Simulation summary

Compound & Space group & System & Functional & Remark & Result \\
\hline
10H-SiC & P3m1 & B on C's site, site 1a at 0 0 0.48 & r2SCAN with HSE06 band edges & - & zero-phonon transition energy for electron capture by the q = 0 defect 1.81 eV; Franck–Condon shift for electron capture at charge 0 0.35 eV; ⟨ħω⟩ (e⁻ capture, initial q = 0) 96 meV; Huang–Rhys factor (lower bound) for electron capture in the 0 charge state 3.6; classical barrier for electron capture by multiphonon emission at a center of charge 0 1.56 eV; E_em (radiative e⁻ capture, initial charge 0) 1.47 eV \\
Gd2YTaO7 & Cmcm & - & r²SCAN & - & heat of formation -3.64 eV/atom \\
Ca2 Sr2 Zn3 & R-3m, #166 & - & r²SCAN & - & incompressibility 24 GPa \\
EuGdAgTe3 & P21/m & - & r2SCAN+rVV10 & - & magnetization M 2.33 Bohr magnetons per atom \\
Ni2 Si3 Sn1 Sr2 & Cm, #8 & +1.5% uniaxial strain along [100] & MACE-MPA-0 (machine-learned potential) & - & atomic volume 20.3 Å³ per atom \\
Tl2AgGdI6 & P-3 & - & HSE & - & calculated smallest direct band-gap energy E_g,dir 3.35 eV; calculated SOC-corrected band gap 2.97 eV \\
N2 Sc2 Ti1 & P2_1/m, #11 & - & r²SCAN & - & calculated E_g 0.00 eV \\
Pb3 Se1 Te5 Zn3 & P3m1, #156 & on the lattice of Cd3Zn3SeTe5 & DFT-LDA & - & density of states N(E) averaged over approximately E_F ± 0.4 eV 0.145 states/eV per atom \\
As1 Ba3 Pd6 Sb2 & P-3m1, #164 & - & r2SCAN+rVV10 & - & Re ε_r at 633 nm wavelength 2.0; imaginary dielectric function ε_2(633 nm) 13 \\
Ag2 Cd1 S3 Si1 Te1 & Cm, #8 & Al_Si & a hydrogen-like model (on r2SCAN's band mass) & a hydrogen-like estimate & acceptor level position above E_v 0.11 eV; deepest defect transition level, from the nearer of the VBM and CBM 0.11 eV \\
F9 O3 Ti4 & C2, #5 & - & r2SCAN+U & - & effective valence band density of states (300 K) 1.1e+20 cm⁻³ \\
Br2 Ca1 I1 K1 & Cmcm, #63 & - & r2SCAN+rVV10 & - & electron effective mass 0.85 m₀ \\
MoZn6 & Fm-3m & - & r²SCAN & without LO-TO splitting & highest-frequency Γ mode without LO–TO splitting 252 cm⁻¹ \\
C2H6Br5SeTa & Cmc2_1, #36 & at 2 GPa & HSE06+D3(BJ) & - & calculated E_g (direct) 2.755 eV \\
In3 Ti7 & C2/m, #12 & - & r²SCAN & - & maximum integrated spin magnetization within an atomic sphere 0.97 μB \\
Ga5 La2 Ni4 & Fmmm, #69 & - & r²SCAN & - & maximum ρλ over the transport axes 28.7 ×10⁻¹⁶ Ω m² \\